amorphous Zr$_{54}$Cu$_{46}$ (at.%); r2SCAN (remark: a learned potential made the glass; not converged); S(300 K): 1.7 μV K⁻¹
amorphous Mo$_{79}$W$_{21}$ (at.%); r2SCAN (remark: a learned potential made the glass; some cells are partly ordered; not converged); S(300 K): 1.6 μV K⁻¹